Computed values

## tetragonal AgInSe2(110) covered by hexagonal Zr(0001)
r2SCAN+rVV10 results
shortest distance across the interface: 2.59 Å
interface dipole (ID): -0.358 eV

## Im-3m Mo(110) on Pm-3m RbCaF3(110), fit 2
r2SCAN+rVV10 results
shortest distance across the interface: 2.10 Å
interface dipole (ID): 1.14 eV

## cubic C(100) covered by cubic BaMoO3(100)
r2SCAN+rVV10 results
shortest distance across the interface: 1.90 Å

## hexagonal BN(0001) covered by fluorite-type NiSi2(111)
r2SCAN+rVV10 results
shortest distance across the interface: 3.49 Å
interface dipole (ID): 0.453 eV

## P63/mmc PtSn(10-10) on I-42d ZnCN2(110)
r2SCAN+rVV10 results
shortest distance across the interface: 2.20 Å
interface dipole (ID): -0.762 eV

## tetragonal NbAs(001) covered by hexagonal Tb(10-10)
r2SCAN+rVV10 results
shortest distance across the interface: 2.93 Å

## rhombohedral AlF3(0001) covered by D03 LaMg3(111)
r2SCAN+rVV10 results
shortest distance across the interface: 1.96 Å
interface dipole (ID): -2.46 eV

## Fm-3m Cu(110) on F-43m CdSe(110)
r2SCAN+rVV10 results
shortest distance across the interface: 2.46 Å
interface dipole (ID): -0.0368 eV